Simulation summary

ScTe$_{2}$ in C2/m; r²SCAN+rVV10; unit-cell volume (12 atoms) 317.6 Å³
AlInGaBAs$_{4}$ in Pm; r2SCAN; unit cell volume (8 atoms) 172.7 Å³
Nd2AlNO3 in I4mm; PBEsol; volume of the conventional unit cell 166.2 Å³; number of atoms in the cell 14; volume per atom 11.87 Å³
BaTiBi2 in Cmcm; SCAN+rVV10; unit cell volume (Z = 4) 521.6 Å³
Tl2CeO2F2 in I4/mmm; r2SCAN; cell volume 275.8 Å³; number of formula units Z 2; volume per atom 19.70 Å³
HgHfS$_{2}$ in R$\bar{3}$m; r²SCAN+rVV10; volume of the unit cell (hexagonal axes) 292.8 Å³; number of formula units Z 3
Co$_{3}$Ag in Pmmm; EAM (force field); unit cell volume (Z = 1) 51.42 Å³; volume per atom 12.85 Å³
Ni$_{3}$PdIn$_{8}$ in Pm$\bar{3}$m; r2SCAN; conventional cell volume 241.2 Å³; number of formula units Z 1
SrMg2Ga2N4 in Cm; r2SCAN; cell volume (18 atoms) 230.9 Å³; volume per atom 12.83 Å³
TiNi in P4/nmm; PET-OMat-S (machine-learned potential); volume of the unit cell 54.32 Å³; number of atoms in the cell 4
CaPdPO$_{6}$ in P312; r²SCAN+rVV10; conventional cell volume (9 atoms) 101.8 Å³
LuYO$_{3}$ in P6$_{3}$/mmc; r2SCAN; volume of the conventional unit cell (Z = 2) 146.3 Å³; volume per atom 14.63 Å³
Hg$_{3}$S$_{2}$Te in I$\bar{4}$m2; WC; cell volume 342.9 Å³; number of atoms in the cell 12
Zn$_{2}$GaAsTe$_{2}$ in Pmn2$_{1}$; r²SCAN+rVV10; cell volume (Z = 2) 313.2 Å³; volume per atom 26.10 Å³
V$_{2}$Pd$_{2}$C in R$\bar{3}$m; HSE06; cell volume (hexagonal axes, Z = 3) 182.9 Å³
CuAl$_{3}$PN$_{5}$ in C222$_{1}$; r2SCAN; cell volume (40 atoms) 401.6 Å³; volume per atom 10.04 Å³
U2Zr in P6/mmm; r2SCAN; volume of the conventional unit cell (Z = 1) 61.55 Å³
TaO$_{2}$ in P2$_{1}$/c; r2SCAN; cell volume (12 atoms) 139.9 Å³
Ba$_{2}$Ca$_{4}$Si$_{3}$GeO$_{14}$ in Pm; PBEsol; cell volume V 373.0 Å³; number of formula units Z 1; volume per atom 15.54 Å³
AlSb in Pmmn; PBEsol; cell volume V 92.92 Å³; number of atoms in the cell 4; volume per atom 23.23 Å³
TlGeSe$_{3}$ in Pbca; r2SCAN; unit cell volume (40 atoms) 1237 Å³
K4SnPb3Br12 in I4/m; HSE06; volume of the unit cell 1542 Å³; number of formula units Z 2; volume per atom 38.55 Å³
Sr$_{2}$AmMoO$_{6}$ in P2$_{1}$/c; r²SCAN+U; cell volume V 287.4 Å³; number of atoms in the cell 20
La$_{3}$NOS$_{2}$ in C2/m; r²SCAN+D3(BJ); unit cell volume 637.9 Å³; number of atoms in the cell 28